Computed values

[r2SCAN+rVV10] La5SbSe4 in Immm (remark: metallic, and in good metals electrons carry most of the heat): B/G = 1.96, speed of longitudinal sound waves = 4.32 km/s, transverse sound velocity = 2.38 km/s, average acoustic velocity = 2.65 km/s, TD = 255 K, κph,min = 0.53 W/m·K